DFT results

germanium(II) sulfide (GeS) (space group P3m1, no. 156) | r2SCAN+rVV10 | unit-cell volume 47.46 Å³ | number of formula units Z 1
C11H17NSe3 (space group P1, no. 1) | r2SCAN+D4 (remark: doubtful: the cell isn't fully relaxed) | volume of the unit cell 335.1 Å³ | number of formula units Z 1